r2SCAN meta-GGA run on Ga4AlP2As3 (Imm2) finished: compression modulus = 79 GPa